First-principles data

rhombohedral Ta2MoN3 [R32, no. 155], uniaxial strain ε = +1% along [0001] by PET-MAD-S 1.6 (machine-learned potential) → lowest zone-center optical phonon frequency (negative if imaginary) 181.0 cm⁻¹
amorphous Zr0.6Si0.4O1.22N0.52 on GaN by r2SCAN with hybrid band edges (remark: a learned potential made the glass; this method failed a lab check: barrier for electrons) → ΔE_c (Zr0.6Si0.4O1.22N0.52 relative to GaN) 1.458 eV
monoclinic CrP4O12 [P2_1, no. 4] by HSE06 → largest unsigned sphere-projected magnetic moment among chromium sites 1.78 μ_B
rhombohedral RbNi2Se3 [R-3m, no. 166] by HSE06 → calculated electronic band gap 1.03 eV
rhombohedral HgIn4As4Se [R3m, no. 160], substitutional lithium on the mercury site (LiHg) by HSE06 → acceptor ionization energy (0/−1) 0.03 eV, E_CBM - E(0/−1) 0.27 eV
monoclinic Sn5Ge4 [C2/m, no. 12] by r2SCAN → mass per unit volume 5.53 g/cc, formation energy with respect to competing phases 31 meV per atom, cohesive energy per atom 3.50 eV atom⁻¹, DOS(E_F) 0.01 per eV per atom
tetragonal CaPtGeSi2 [I4mm, no. 107] by r2SCAN → plasma energy 4.48 eV, √⟨v_F²⟩ 7.16 ×10⁵ m/s, interconnect figure of merit ρλ 18.7 ×10⁻¹⁶ Ω m², smallest intraband plasma frequency 4.03 eV, ω_p,max 4.69 eV, ρλ product along the best axis 18.1 ×10⁻¹⁶ Ω m²
cubic Sr6PuO8 [Fm-3m, no. 225] by r2SCAN+U → number of electrons in occupied 6d states per Pu atom 1.5, plutonium 6d band centre (filled states only, valence band top at zero) -3.27 eV, number of electrons in occupied 5f states per Pu atom 4.8, plutonium 5f band centre (filled states only, valence band top at zero) -1.14 eV, number of electrons in occupied 2p states per O atom 5.2, oxygen 2p band centre (filled states only, valence band top at zero) -2.46 eV